First-principles data

| Formula | Space group | Theory | Remark | Result |
|---|---|---|---|---|
| γ-GaSe | R3m | r2SCAN+rVV10 | - | cell volume (hexagonal axes, 12 atoms) 294.8 Å³; volume per atom 24.57 Å³ |
| KNaO | F$\bar{4}$3m | r²SCAN | - | cell volume (12 atoms) 217.1 Å³ |
| MnAgAuAl | F-43m | r²SCAN | - | cell volume (Z = 4) 257.3 Å³ |
| SnO | Pmn2$_1$ | LDA | - | cell volume 69.27 Å³; number of atoms in the cell 4 |
| MoGa$_2$SbO$_8$ | Cmmm | PET-OMat-S (machine-learned potential) | not the ground state | cell volume 266.3 Å³; number of formula units Z 2 |
| MgRuB | Cmcm | r²SCAN | - | cell volume 154.9 Å³; number of atoms in the cell 12; volume per atom 12.91 Å³ |
| SrCa$_5$Ge$_2$Se$_4$S$_4$ | Cm | r2SCAN+rVV10 | - | cell volume 799.0 Å³; number of atoms in the cell 32 |
| InGaBi | P21/m | r2SCAN+rVV10 | - | cell volume 155.4 Å³; number of formula units Z 2 |
| NaGe3P3 | Pmc21 | revTPSS | - | cell volume 317.1 Å³; number of atoms in the cell 14 |
| Y$_2$CuZn | P4/mmm | optB86b-vdW | - | cell volume (Z = 1) 85.29 Å³; volume per atom 21.32 Å³ |
| BaWO$_3$ | Pm$\bar{3}$m | HSE06 | - | cell volume 65.24 Å³; number of formula units Z 1 |
| AuInHfO$_5$ | C2/c | r²SCAN | - | cell volume 900.5 Å³; number of formula units Z 8 |
| Mg$_2$HfTiO$_6$ | Fm$\bar{3}$m | r²SCAN | - | cell volume 483.1 Å³; number of atoms in the cell 40 |
| Zr2Ir3In2 | Cm | r²SCAN | - | cell volume (14 atoms) 264.9 Å³; volume per atom 18.92 Å³ |
| Ho5CuBi3 | P63/mcm | r²SCAN | - | cell volume 467.5 Å³; number of atoms in the cell 18 |
| TlBr2I | P63/mmc | r²SCAN | - | cell volume (Z = 2) 396.3 Å³; volume per atom 49.53 Å³ |
| NaLaTiO$_4$ | I4mm | GGA-PBEsol | - | cell volume (14 atoms) 178.1 Å³; volume per atom 12.72 Å³ |
| cubic dinitrogen tetroxide (NO$_2$) | Im$\bar{3}$ | PBE+D3 | - | cell volume (Z = 12) 522.0 Å³ |
| Cu$_2$As$_2$SeS | Pc | r2SCAN+D3(BJ) | - | cell volume 207.5 Å³; number of formula units Z 2 |
| MoSn2 | Fddd | HSE06 | - | cell volume 984.7 Å³; number of formula units Z 16 |
| InGa$_3$TeSe$_3$ | Cm | HSE06+D3(BJ) | - | cell volume 417.9 Å³; number of formula units Z 2 |
| Re3Si | Pm-3n | OFR2 | - | cell volume 112.6 Å³; number of atoms in the cell 8 |
| TiVGe$_2$ | Imm2 | PET-MAD-S 1.6 (machine-learned potential) | doubtful: it relaxed to a cell whose proportions differ from the given one's by over 8% | cell volume (8 atoms) 122.2 Å³ |
| Zn3InGaO6 | R3m | GGA-PBEsol | - | cell volume (hexagonal axes) 387.7 Å³; number of formula units Z 3; volume per atom 11.75 Å³ |